- ZnY8P3Te4 in R-3m: r2SCAN+rVV10 unscreened plasma energy of free electrons 2.38 eV, lowest plasmon 15.97 eV, sunlight absorbed by an opaque piece 61 %, daylight through a 10 nm film 57 %, width of hyperbolic range 0.00 eV, mean interband ε2 from 800 to 2500 nm 19
- silver(I) chromate (Ag2CrO4) in Pnma: BEEF-vdW formation energy -1.12 eV per atom [expt.: formation enthalpy = -731.74 kJ/mol (298 K)]